{"compound": "SrB2C2", "space_group": "I4/mcm, #140", "method": "PET-OMAD-S (machine-learned potential)", "entropy at 298.15 K [J/(mol K)]": 64.10}
{"compound": "amorphous In57Zn43 oxide", "method": "r2SCAN+rVV10", "remark": "a learned potential made the glass", "S_vib(300 K) [k_B per atom]": 2.79, "zero-point vibrational energy (ZPVE) [meV/atom]": 58.3}
{"compound": "cupric thiocyanate (Cu(SCN)2)", "space_group": "P-1, #2", "method": "r2SCAN+rVV10", "vibrational entropy S_vib at T = 50 K [J/(mol K)]": 21.7, "vibrational entropy S_vib at T = 100 K [J/(mol K)]": 58.1, "vibrational entropy S_vib at T = 200 K [J/(mol K)]": 121.1, "vibrational entropy S_vib at T = 298 K [J/(mol K)]": 168.7, "vibrational entropy S_vib at T = 600 K [J/(mol K)]": 267.4, "vibrational entropy S_vib at T = 1000 K [J/(mol K)]": 347.2}
{"compound": "a-Si30.3La5.7Zr1.9O40.4N21.7", "method": "r2SCAN+rVV10", "remark": "a learned potential made the glass", "S_vib(300 K) [k_B per atom]": 1.72, "zero-point vibrational energy (ZPVE) [meV/atom]": 98.3}
{"compound": "CaCu5-type lanthanum pentanickel (LaNi5)", "method": "PBEsol+DMFT at 600 K with a fixed double counting", "magnetic-ion contribution to the states at the poorer edge of the DMFT gap (0 if there is no gap or a wide band sets it) [%]": 0.00, "electronic heat capacity coefficient by DMFT [mJ/(mol K²)]": 39.0, "lab value": "Sommerfeld coefficient 34.32 mJ/(mol K²) (from data at 1.6-4.2 K, heat capacity)"}
{"compound": "Ba5SrPd", "space_group": "Immm, #71", "method": "r2SCAN meta-GGA", "distance to the convex hull [meV/atom]": 48, "cohesive energy per atom [eV per atom]": 2.47, "total density of states (TDOS) at EF [per eV per atom]": 0.76, "band value of the electronic specific heat coefficient [mJ/(mol K²)]": 12.46, "mass density [g/cm^3]": 3.66}
{"compound": "MoFe4Au", "space_group": "F-43m, #216", "system": "+1% equibiaxial strain in (001)", "method": "PBEsol+DMFT", "Sommerfeld coefficient γ [mJ/(mol K²)]": 88.32}
{"compound": "YRh2P", "space_group": "Cmcm, #63", "method": "r2SCAN meta-GGA", "distance to the convex hull [meV/atom]": 0.0, "cohesive energy per atom [eV per atom]": 5.77, "total density of states (TDOS) at EF [per eV per atom]": 0.40, "band value of the electronic specific heat coefficient [mJ/(mol K²)]": 3.76, "mass density [g/cm^3]": 7.96}
{"compound": "PuZnPN", "space_group": "R-3m, #166", "method": "r2SCAN meta-GGA", "distance to the convex hull [meV/atom]": 0.0, "cohesive energy per atom [eV per atom]": 4.25, "total density of states (TDOS) at EF [per eV per atom]": 0.58, "band value of the electronic specific heat coefficient [mJ/(mol K²)]": 5.44, "mass density [g/cm^3]": 8.91, "formation energy E_f calculated with spin–orbit coupling (SOC) [eV per atom]": -1.055}
{"compound": "Ca2Zn2Ge3", "space_group": "Cmcm, #63", "method": "r2SCAN meta-GGA", "distance to the convex hull [meV/atom]": 63, "cohesive energy per atom [eV per atom]": 3.15, "total density of states (TDOS) at EF [per eV per atom]": 0.23, "band value of the electronic specific heat coefficient [mJ/(mol K²)]": 3.78, "mass density [g/cm^3]": 5.03}
{"compound": "YBO2Te", "space_group": "Cmc21", "method": "r2SCAN meta-GGA", "isochoric molar heat capacity at 50 K [J/(mol K)]": 28.0, "isochoric molar heat capacity at 100 K [J/(mol K)]": 54.0, "isochoric molar heat capacity at 200 K [J/(mol K)]": 76.0, "isochoric molar heat capacity at 298 K [J/(mol K)]": 88.0, "isochoric molar heat capacity at 600 K [J/(mol K)]": 108.0, "isochoric molar heat capacity at 1000 K [J/(mol K)]": 117.5}
{"compound": "La2Rh2Zn", "space_group": "C2/c, #15", "method": "PBEsol+DMFT", "Sommerfeld coefficient γ [mJ/(mol K²)]": 6.150}
{"compound": "Sr3Ni2Cu2As4", "space_group": "P-3m1, #164", "method": "r2SCAN meta-GGA", "distance to the convex hull [meV/atom]": 57, "cohesive energy per atom [eV per atom]": 3.88, "total density of states (TDOS) at EF [per eV per atom]": 0.37, "band value of the electronic specific heat coefficient [mJ/(mol K²)]": 9.5, "mass density [g/cm^3]": 5.81}
{"compound": "SrPdZn4", "space_group": "Pmma, #51", "method": "r2SCAN meta-GGA", "distance to the convex hull [meV/atom]": 90, "cohesive energy per atom [eV per atom]": 2.28, "total density of states (TDOS) at EF [per eV per atom]": 0.42, "band value of the electronic specific heat coefficient [mJ/(mol K²)]": 5.94, "mass density [g/cm^3]": 6.40}
{"compound": "CuCr4GeS8", "space_group": "F-43m, #216", "method": "r2SCAN meta-GGA", "isochoric molar heat capacity at 50 K [J/(mol K)]": 49, "isochoric molar heat capacity at 100 K [J/(mol K)]": 151, "isochoric molar heat capacity at 200 K [J/(mol K)]": 270, "isochoric molar heat capacity at 298 K [J/(mol K)]": 309, "isochoric molar heat capacity at 600 K [J/(mol K)]": 339, "isochoric molar heat capacity at 1000 K [J/(mol K)]": 346}
{"compound": "LaNiAl11", "space_group": "C2/m, #12", "method": "r2SCAN meta-GGA", "distance to the convex hull [meV/atom]": 48, "cohesive energy per atom [eV per atom]": 3.93, "total density of states (TDOS) at EF [per eV per atom]": 0.43, "band value of the electronic specific heat coefficient [mJ/(mol K²)]": 13.3, "mass density [g/cm^3]": 3.73}
{"compound": "NiRh3", "space_group": "I4/mmm, #139", "method": "PBEsol+DMFT at 600 K with a fixed double counting", "magnetic-ion contribution to the states at the poorer edge of the DMFT gap (0 if there is no gap or a wide band sets it) [%]": 0.00, "electronic heat capacity coefficient by DMFT [mJ/(mol K²)]": 24.12}
{"compound": "Hg3GaI", "space_group": "P1, #1", "method": "r2SCAN+rVV10", "distance to the convex hull [meV/atom]": 70, "cohesive energy per atom [eV per atom]": 1.42, "total density of states (TDOS) at EF [per eV per atom]": 0.18, "band value of the electronic specific heat coefficient [mJ/(mol K²)]": 2.15, "mass density [g/cm^3]": 9.43, "formation energy E_f calculated with spin–orbit coupling (SOC) [eV per atom]": -0.065}
{"compound": "Ru4Al3P", "space_group": "Pmmm, #47", "method": "r2SCAN meta-GGA", "distance to the convex hull [meV/atom]": 10, "cohesive energy per atom [eV per atom]": 5.62, "total density of states (TDOS) at EF [per eV per atom]": 0.44, "band value of the electronic specific heat coefficient [mJ/(mol K²)]": 8.32, "mass density [g/cm^3]": 8.30}
{"compound": "Sr5Ge7", "space_group": "P-62m, #189", "method": "r2SCAN meta-GGA", "distance to the convex hull [meV/atom]": 46, "cohesive energy per atom [eV per atom]": 3.61, "total density of states (TDOS) at EF [per eV per atom]": 0.33, "band value of the electronic specific heat coefficient [mJ/(mol K²)]": 9.4, "mass density [g/cm^3]": 4.78}
{"compound": "zinc-blende GeC", "space_group": "F-43m", "method": "PET-OMAD-S (machine-learned potential)", "direction-averaged CLTE at 300 K [10⁻⁶/K]": 3.657, "mode-averaged Grüneisen parameter at T = 300 K": 0.841, "constant-pressure heat capacity at 300 K [J/(mol K)]": 33.28, "entropy at 298.15 K [J/(mol K)]": 29.28}
{"compound": "RbCr5S8", "space_group": "C2/m", "method": "r2SCAN meta-GGA", "vibrational entropy S_vib at T = 50 K [J/(mol K)]": 28, "vibrational entropy S_vib at T = 100 K [J/(mol K)]": 95, "vibrational entropy S_vib at T = 200 K [J/(mol K)]": 244, "vibrational entropy S_vib at T = 298 K [J/(mol K)]": 360, "vibrational entropy S_vib at T = 600 K [J/(mol K)]": 588, "vibrational entropy S_vib at T = 1000 K [J/(mol K)]": 763}
{"compound": "samarium chromate(V) (SmCrO4)", "space_group": "I4122, #98", "method": "r2SCAN+U", "vibrational entropy S_vib at T = 50 K [J/(mol K)]": 8.4, "vibrational entropy S_vib at T = 100 K [J/(mol K)]": 32.4, "vibrational entropy S_vib at T = 200 K [J/(mol K)]": 83.4, "vibrational entropy S_vib at T = 298 K [J/(mol K)]": 124.8, "vibrational entropy S_vib at T = 600 K [J/(mol K)]": 213.0, "vibrational entropy S_vib at T = 1000 K [J/(mol K)]": 285.0}
{"compound": "NbPd2Pt", "space_group": "I4/mmm, #139", "method": "r2SCAN, harmonic, at constant volume", "harmonic heat capacity CV at 298 K (r2SCAN) [J/(mol K)]": 95.6}